First-principles data

Crystal & Symmetry & Functional & Linear specific heat coefficient γ [mJ/(mol K²)] \\
\hline
Ag2 La1 Rh1 & #63 & PBEsol+DMFT & 5.472 \\